{"formula": "monoclinic AgLi2F3", "sg": "C2/m", "xc": "PBE", "unit-cell volume (24 atoms) [Å³]": 267.6}
{"formula": "orthorhombic Mg2PbCdO4", "sg": "Pmm2", "xc": "r2SCAN+rVV10", "volume of the unit cell (8 atoms) [Å³]": 127.8}